First-principles data

r²SCAN+rVV10 gives InGeTe (space group R$\bar{3}$m) a shear modulus of 19 GPa and a Young's modulus of 46 GPa.

r²SCAN+D4 gives SbAs (space group R3m) a shear modulus of 29 GPa and a Young's modulus of 71 GPa.

r2SCAN meta-GGA predicts that Pd$_{12}$GaBi$_3$ (space group P4/mmm) has a shear modulus of 39.8 GPa, a Young's modulus of 109 GPa, a Poisson ratio of 0.38, a density of 12.4 g/cm³, a hydrostatic bulk modulus of 148 GPa and a universal anisotropy index of 0.26.

r2SCAN meta-GGA predicts that Sc$_2$PdB$_6$ (space group Pbam) has a shear modulus of 149 GPa, a Young's modulus of 359 GPa, a Poisson ratio of 0.21, a density of 4.93 g/cm³, a hydrostatic bulk modulus of 201 GPa and a universal anisotropy index of 0.29.